Simulation summary

Ni2ZnGe2 (nickel zinc germanide) (P-3m1, #164) by r²SCAN -> V/N 14 A^3/atom
PbSn2HgTe4 (lead tin mercury telluride) (P2/m, #10) by r2SCAN+SOC -> V/N 32 A^3/atom
La4SbAs2Te (P2/m, #10) by r2SCAN+rVV10 -> V/N 32 A^3/atom
ScIr5Ga4 intermetallic (P4/mmm, #123) by r²SCAN -> V/N 14 A^3/atom
BaVO2H (P4/mmm) by BLYP -> V/N 13 A^3/atom
SrCuSi (strontium copper silicide) (P6_3/mmc, #194) by r²SCAN -> V/N 23 A^3/atom
Cu2FeF6 (copper iron fluoride) (P1, #1) by r2SCAN+U -> V/N 12 A^3/atom
Rb3PrO3 (rubidium praseodymium oxide) (Imma, #74) by r²SCAN -> V/N 24 A^3/atom